Simulation summary

MEAM (force field) predicts that Ni (Fm-3m) has a unit cell volume of 43.67 Å³ and a number of atoms in the cell of 4. DFT (PBE) predicts that MnNiP (Pnma) has a unit cell volume of 136.4 Å³ and a number of atoms in the cell of 12.